{"formula": "Y3HfRh4", "sg": "P4/mmm", "xc": "r²SCAN", "density [g/cm³]": 9.23, "energy above competing phases [meV/atom]": 6, "cohesive energy [eV/atom]": 5.95, "states at Fermi level [per eV per atom]": 0.50}
{"formula": "melt-quenched amorphous Te₀.₅₂Ge₀.₁₇In₀.₁₇Ga₀.₁₄", "xc": "r2SCAN+rVV10", "remark": "a learned potential made the glass", "density [g/cm³]": 5.572, "Young's modulus [GPa]": 29.245, "mean coordination": 3.177, "mean bond length [Å]": 2.748, "formation energy [eV/atom]": -0.186}
{"formula": "Pt₄Cr", "sg": "I4/m, tetragonal", "xc": "r²SCAN", "remark": "not the ground state", "density [g/cm³]": 18.35, "mean distance to the nearest neighbour [Å]": 2.760, "lattice constant a [Å]": 6.187, "lattice constant c [Å]": 3.935, "mean distance from the Pt site to its 12 nearest neighbours [Å]": 2.773}
{"formula": "ZrPt4Sn", "sg": "F-43m", "xc": "r²SCAN", "density [g/cm³]": 15.57, "mean distance to the nearest neighbour [Å]": 2.800, "lattice constant a [Å]": 7.503, "mean distance from the Pt site to its 6 nearest neighbours [Å]": 2.653}
{"formula": "melt-quenched amorphous Si₀.₉₂Mg₀.₀₈O₁.₉₂", "xc": "r2SCAN+rVV10", "remark": "a learned potential made the glass; the cells have voids", "density [g/cm³]": 2.29}
{"formula": "NiZr₃", "sg": "Cmcm, orthorhombic", "xc": "r²SCAN", "density [g/cm³]": 6.89, "energy above competing phases [meV/atom]": 80, "cohesive energy [eV/atom]": 5.58, "states at Fermi level [per eV per atom]": 1.11}
{"formula": "Sc2SbS5", "sg": "P-1", "xc": "r2SCAN+rVV10", "density [g/cm³]": 3.26, "energy above competing phases [meV/atom]": 97, "cohesive energy [eV/atom]": 4.71}
{"formula": "a-Mo₀.₆₂B₀.₃₈", "xc": "r²SCAN", "remark": "a learned potential made the glass", "density [g/cm³]": 8.67}
{"formula": "MoTi₇N₈", "sg": "Amm2, orthorhombic", "xc": "r²SCAN", "density [g/cm³]": 5.90, "cohesive energy [eV/atom]": 6.53, "states at Fermi level [per eV per atom]": 0.432}
{"formula": "ordered Hf₀.₅Zr₀.₅O₂", "sg": "I4₁md, tetragonal", "case": "spin polarization neglected", "xc": "r²SCAN", "density [g/cm³]": 7.27, "cohesive energy [eV/atom]": 7.62}
{"formula": "Ho₃Sm₂Si₄", "sg": "P2₁/c, monoclinic", "xc": "r²SCAN", "density [g/cm³]": 7.14, "energy above competing phases [meV/atom]": -15, "states at Fermi level [per eV per atom]": 0.64}
{"formula": "melt-quenched amorphous Ti₀.₅₃N₀.₂₅Cu₀.₁₇Zr₀.₀₅", "xc": "r²SCAN", "remark": "a learned potential made the glass", "density [g/cm³]": 5.550, "mean coordination": 10.824, "mean bond length [Å]": 2.657, "formation energy [eV/atom]": -0.852}
{"formula": "SiBrCl₂", "sg": "C2/m, monoclinic", "xc": "r²SCAN", "density [g/cm³]": 2.22, "energy above competing phases [meV/atom]": 18, "cohesive energy [eV/atom]": 3.32}
{"formula": "Au2SnS4", "sg": "P-1", "case": "no spin", "xc": "r2SCAN+rVV10", "density [g/cm³]": 5.94, "cohesive energy [eV/atom]": 3.50}
{"formula": "InW₂Ti", "sg": "P4/nmm, tetragonal", "xc": "r²SCAN", "density [g/cm³]": 12.23, "cohesive energy [eV/atom]": 5.79, "states at Fermi level [per eV per atom]": 0.479}
{"formula": "alpha-cristobalite germania", "xc": "r²SCAN", "density [g/cm³]": 3.94, "energy above competing phases [meV/atom]": 72, "cohesive energy [eV/atom]": 4.93, "expt.": "GeO2 (phase not stated): cohesive energy 340.9 kcal/mol; GeO2 (rutile, P42/mnm): density 6.2777 g/cm³ (298 K, X-ray density)"}
{"formula": "GaAlAg₂S₄", "sg": "I4̄, tetragonal", "xc": "r²SCAN", "density [g/cm³]": 4.281, "mean distance to the nearest neighbour [Å]": 2.339, "lattice constant a [Å]": 5.745, "lattice constant c [Å]": 10.36, "mean distance from Ga to its 4 nearest neighbours [Å]": 2.285, "mean distance from Al to its 4 nearest neighbours [Å]": 2.260}
{"formula": "SrBF₅", "sg": "C2/c, monoclinic", "xc": "r²SCAN", "remark": "elastically unstable", "density [g/cm³]": 2.53}
{"formula": "Pd₂La₂O₇", "sg": "Fd3̄m, cubic", "xc": "r²SCAN", "density [g/cm³]": 6.90, "energy above competing phases [meV/atom]": -36, "cohesive energy [eV/atom]": 5.28}
{"formula": "NaCl-type scandium phosphide", "xc": "r²SCAN", "density [g/cm³]": 3.35, "energy above competing phases [meV/atom]": -267, "cohesive energy [eV/atom]": 5.40, "states at Fermi level [per eV per atom]": 0.10, "expt.": "density 3.364 g/cm³ (X-ray), cohesive energy 1062 kJ/mol (heats of formation)"}
{"formula": "CuPt₄CoFe₂", "sg": "P4mm, tetragonal", "xc": "r²SCAN", "density [g/cm³]": 15.43, "energy above competing phases [meV/atom]": 53, "cohesive energy [eV/atom]": 5.34, "states at Fermi level [per eV per atom]": 0.63}
{"formula": "Ge₂H₂Cl₄", "sg": "P2₁/c, monoclinic", "xc": "r2SCAN+D3(BJ)", "density [g/cm³]": 2.555, "mean distance to the nearest neighbour [Å]": 1.834, "lattice constant a [Å]": 7.145, "lattice constant b [Å]": 6.629, "lattice constant c [Å]": 8.219, "β of the conventional cell [°]": 105.2}
{"formula": "melt-quenched amorphous Si₀.₆₂P₀.₃Y₀.₀₈O₂.₁₁", "xc": "r2SCAN+rVV10", "remark": "a learned potential made the glass", "density [g/cm³]": 2.523, "Young's modulus [GPa]": 58.9, "mean coordination of the cations": 4.17, "mean bond length [Å]": 1.673, "formation energy [eV/atom]": -2.81}
{"formula": "HfTiO4", "sg": "I-4m2", "xc": "r²SCAN", "density [g/cm³]": 6.33, "cohesive energy [eV/atom]": 7.26, "expt.": "HfTiO4 (Pbcn): density 7.21 g/cm³"}
{"formula": "Li₄CuNi₃P₄O₁₆", "sg": "Pm, monoclinic", "xc": "r2SCAN+U", "density [g/cm³]": 3.89, "energy above competing phases [meV/atom]": 6}
{"formula": "SrTlF₃", "sg": "Pm3̄m, cubic", "xc": "HSE", "remark": "doubtful: two programs disagree under PBEsol", "density [g/cm³]": 5.409, "mean distance to the nearest neighbour [Å]": 2.571, "lattice constant a [Å]": 4.750, "mean distance from the Sr site to its 6 nearest neighbours [Å]": 2.375}
{"formula": "Zn2NCl", "sg": "Pna21", "xc": "r²SCAN", "density [g/cm³]": 4.44, "energy above competing phases [meV/atom]": -109, "cohesive energy [eV/atom]": 2.90}
{"formula": "NiDy₂BaO₅", "sg": "Pnma, orthorhombic", "xc": "r2SCAN+U", "density [g/cm³]": 8.15, "energy above competing phases [meV/atom]": -4}
{"formula": "Sr2MgPd4Bi3", "sg": "P-4m2", "xc": "r2SCAN+rVV10", "density [g/cm³]": 8.62}
{"formula": "high-temperature hexagonal barium aluminate", "xc": "r²SCAN", "density [g/cm³]": 4.06, "energy above competing phases [meV/atom]": -20, "cohesive energy [eV/atom]": 6.26, "expt.": "BaAl2O4 (P63): density 3.99 g/cm³"}
{"formula": "melt-quenched amorphous Hf₀.₆₄Al₀.₃₆O₁.₈₂", "xc": "r2SCAN+rVV10", "remark": "a learned potential made the glass", "density [g/cm³]": 7.64}
{"formula": "melt-quenched amorphous Te₀.₆₉Sb₀.₂₆Ge₀.₀₅", "xc": "r2SCAN+rVV10", "remark": "a learned potential made the glass", "density [g/cm³]": 5.86}